Simulation summary

When Cd3Sn2ZnO6 [C2] is calculated with GGA-PBEsol, the volume of the conventional unit cell is 402.6 Å³ and the number of atoms in the cell is 24.